- spinel MnRh2O4: r2SCAN volume of the conventional unit cell 640.3 Å³, number of formula units Z 8, volume per atom 11.43 Å³
- In2SeS (space group No. 1): r2SCAN+D3(BJ) conventional cell volume (4 atoms) 101.6 Å³